When CaLaIn4 [F-43m, no. 216] is calculated with r²SCAN, the density of electronic states at εF is 0.70 per eV per atom. We ran r²SCAN on CoAuSe2 [P21/m, no. 11] and found that its density of electronic states at εF is 0.047 per eV per atom. We ran r²SCAN on Ti2V5Mo2 [C2/m, no. 12] and found that its density of electronic states at εF is 1.04 per eV per atom. When Y4BiPTe2 [P2/m] is calculated with r2SCAN+rVV10, the density of electronic states at εF is 0.41 per eV per atom. When Ti6CoRh5 [Cmmm, no. 65] is calculated with r²SCAN, the density of electronic states at εF is 1.04 per eV per atom. When Mg3Rh2PtZn3 [P-62m] is calculated with r²SCAN, the density of electronic states at εF is 0.31 per eV per atom. We ran r²SCAN on Sc3Ru3SiAs2 [P-62m, no. 189] and found that its density of electronic states at εF is 0.26 per eV per atom. When La6PdTe5 [C2/m, no. 12] is calculated with r2SCAN+rVV10, the density of electronic states at εF is 0.52 per eV per atom.